Compound	Symmetry	Theory	Surface energy of the most stable facet and termination in the N-rich limit [J/m2]	Work function of the most stable termination of the lowest-energy surface in the N-rich limit [eV]
Ti4YN4	I4/m	r²SCAN	1.32	2.89